Q: What does r2SCAN+SOC give for erbium tin germanide (ErSnGe) (space group #63) (remark: another spin order may be lower)?
A: The total spin moment is 2.85 μB/formula unit.

Q: What does PBE+U give for Li4Fe2OF8 (space group Cc)?
A: The total spin moment is 0.00 μB/formula unit.

Task: estimate the r2SCAN+U result for thallium copper tin fluoride (TlCu2SnF8) (space group #2).
Answer: total spin moment 1.00 μB/formula unit

Task: estimate the r2SCAN+U result for potassium bismuth vanadium oxide (KBiV2O6) (space group #107).
Answer: total spin moment 0.00 μB/formula unit

Task: estimate the DFT (r2SCAN) result for Cr4AgZnTe5Se3 (space group #8) (remark: another spin order may be lower).
Answer: total spin moment 11.56 μB/formula unit

Task: estimate the DFT (r2SCAN) result for the Hf-V-Ir compound HfVIr (space group #74).
Answer: total spin moment 0.00 μB/formula unit

Task: estimate the DFT (r2SCAN) result for rubidium telluride (Rb2Te5) (space group #12).
Answer: total spin moment 0.00 μB/formula unit

Q: What does r2SCAN+rVV10 give for BaNd2Sc2O7 (space group P42/mnm) (remark: 4f moments left out)?
A: The total spin moment is 0.00 μB/formula unit.